r2SCAN meta-GGA run on BaRhNp2S4 [Cmcm] finished: shortest Rh–S bond length = 2.36 Å, shortest Np–S bond length = 2.73 Å, shortest Ba–S bond length = 3.08 Å
r2SCAN meta-GGA run on SrCa₂Pd₆Pt₃ [R-3m] finished: ε_2 at 3 eV excluding the intraband (Drude) term = 10, ε_2 at 5 eV excluding the intraband (Drude) term = 5.2